Calculated properties

- Sc₄Mo₂Ga₃C₃ (space group C2/c): r2SCAN volume per atom 15.2 Å3/atom
- Ho6CoPb2 (space group P-62m): r2SCAN volume per atom 26.9 Å3/atom